First-principles data

Calculations on Mg5In2Ga5 (space group C2/m, No. 12) with r2SCAN yield an unscreened intraband plasma energy of 6.94 eV, a lowest unscreened intraband plasma energy over electric-field directions of 6.10 eV, a lowest plasmon energy ħω_pl of 12.59 eV, a LSPR quality factor −ε′/ε″ (λ = 633 nm) of 1.1, a total solar absorptance of an opaque surface of 16 % and a daylight transmission at 10 nm thickness of 11 %. Calculations on Rh5Zn2GaB2 (space group P4/mbm) with r2SCAN yield an unscreened intraband plasma energy of 4.22 eV, a lowest unscreened intraband plasma energy over electric-field directions of 3.24 eV, a lowest plasmon energy ħω_pl of 16.83 eV, a total solar absorptance of an opaque surface of 44 %, a daylight transmission at 10 nm thickness of 28 % and a spectral extent of optical hyperbolicity of 0.00 eV. Calculations on Y2AuZn (space group Pm, No. 6) with r2SCAN yield an unscreened intraband plasma energy of 3.22 eV, a lowest unscreened intraband plasma energy over electric-field directions of 2.24 eV, a lowest plasmon energy ħω_pl of 12.88 eV, a LSPR quality factor −ε′/ε″ (λ = 633 nm) of 0.52, a total solar absorptance of an opaque surface of 40 % and a daylight transmission at 10 nm thickness of 35 %. Calculations on L12 AgAu3 (space group Pm-3m, No. 221) with r2SCAN yield an unscreened intraband plasma energy of 8.29 eV, a lowest plasmon energy ħω_pl of 21.37 eV, a LSPR quality factor −ε′/ε″ (λ = 633 nm) of 6.7, a total solar absorptance of an opaque surface of 18 %, a daylight transmission at 10 nm thickness of 63 % and an average interband ε₂ between 800 and 2500 nm of 10. With r2SCAN, we obtain for Hf3Rh4Zn (space group P4/mmm, No. 123) an unscreened intraband plasma energy of 4.73 eV, a lowest unscreened intraband plasma energy over electric-field directions of 3.13 eV, a lowest plasmon energy ħω_pl of 13.01 eV, a total solar absorptance of an opaque surface of 47 %, a daylight transmission at 10 nm thickness of 39 % and a spectral extent of optical hyperbolicity of 0.00 eV. With r2SCAN, we obtain for Mg6RhCu5 (space group Cmmm, No. 65) an unscreened intraband plasma energy of 6.87 eV, a lowest unscreened intraband plasma energy over electric-field directions of 6.71 eV, a lowest plasmon energy ħω_pl of 13.94 eV, a LSPR quality factor −ε′/ε″ (λ = 633 nm) of 0.92, a total solar absorptance of an opaque surface of 21 % and a daylight transmission at 10 nm thickness of 28 %. Calculations on Ca3Rh2Zn (space group R-3c, No. 167) with r2SCAN yield an unscreened intraband plasma energy of 3.85 eV, a lowest unscreened intraband plasma energy over electric-field directions of 2.50 eV, a lowest plasmon energy ħω_pl of 9.17 eV, a LSPR quality factor −ε′/ε″ (λ = 633 nm) of 0.20 and a total solar absorptance of an opaque surface of 48 %. Calculations on PdBe5 (space group F-43m) with r2SCAN yield an unscreened intraband plasma energy of 3.27 eV, a lowest plasmon energy ħω_pl of 19.40 eV, a total solar absorptance of an opaque surface of 51 %, a daylight transmission at 10 nm thickness of 24 % and an average interband ε₂ between 800 and 2500 nm of 18. With r2SCAN, we obtain for G-phase Nb6Ni16Ge7 an unscreened intraband plasma energy of 1.80 eV, a lowest plasmon energy ħω_pl of 19.61 eV, a LSPR quality factor −ε′/ε″ (λ = 633 nm) of 0.03, a total solar absorptance of an opaque surface of 41 %, a daylight transmission at 10 nm thickness of 19 % and an average interband ε₂ between 800 and 2500 nm of 45. With r2SCAN, we obtain for La3IrIn5 (space group P-62m, No. 189) an unscreened intraband plasma energy of 2.50 eV, a lowest unscreened intraband plasma energy over electric-field directions of 1.86 eV, a lowest plasmon energy ħω_pl of 12.19 eV, a total solar absorptance of an opaque surface of 46 %, a daylight transmission at 10 nm thickness of 21 % and a spectral extent of optical hyperbolicity of 0.00 eV. With r2SCAN, we obtain for La2ScPt4Zn3 (space group P-4m2, No. 115) an unscreened intraband plasma energy of 3.54 eV, a lowest unscreened intraband plasma energy over electric-field directions of 2.85 eV, a lowest plasmon energy ħω_pl of 11.30 eV, a LSPR quality factor −ε′/ε″ (λ = 633 nm) of 0.26, a total solar absorptance of an opaque surface of 41 % and a daylight transmission at 10 nm thickness of 33 %. With r2SCAN, we obtain for BaRhPd2Ga4 (space group R-3m, No. 166) an unscreened intraband plasma energy of 4.60 eV, a lowest unscreened intraband plasma energy over electric-field directions of 2.37 eV, a lowest plasmon energy ħω_pl of 12.24 eV, a LSPR quality factor −ε′/ε″ (λ = 633 nm) of 0.28, a total solar absorptance of an opaque surface of 44 % and a daylight transmission at 10 nm thickness of 39 %. Calculations on Sc2BiTe (space group Pbcm, No. 57) with r2SCAN+rVV10 yield an unscreened intraband plasma energy of 3.00 eV, a lowest unscreened intraband plasma energy over electric-field directions of 2.61 eV, a lowest plasmon energy ħω_pl of 16.24 eV, a total solar absorptance of an opaque surface of 61 %, a daylight transmission at 10 nm thickness of 36 % and a spectral extent of optical hyperbolicity of 0.00 eV. Calculations on Ag2Ga2Al3 (space group P-1) with r2SCAN yield an unscreened intraband plasma energy of 8.71 eV, a lowest unscreened intraband plasma energy over electric-field directions of 7.26 eV, a lowest plasmon energy ħω_pl of 14.37 eV, a LSPR quality factor −ε′/ε″ (λ = 633 nm) of 1.1, a total solar absorptance of an opaque surface of 16 % and a daylight transmission at 10 nm thickness of 14 %. With r2SCAN, we obtain for Ba2Pt6GaSb (space group C2/m, No. 12) an unscreened intraband plasma energy of 3.30 eV, a lowest unscreened intraband plasma energy over electric-field directions of 2.14 eV, a lowest plasmon energy ħω_pl of 11.09 eV, a total solar absorptance of an opaque surface of 45 %, a daylight transmission at 10 nm thickness of 24 % and a spectral extent of optical hyperbolicity of 0.00 eV. Calculations on ScZnGe (space group P6_3/mmc, No. 194) with r2SCAN yield an unscreened intraband plasma energy of 2.48 eV, a lowest unscreened intraband plasma energy over electric-field directions of 1.85 eV, a lowest plasmon energy ħω_pl of 15.32 eV, a total solar absorptance of an opaque surface of 46 %, a daylight transmission at 10 nm thickness of 21 % and a spectral extent of optical hyperbolicity of 0.04 eV.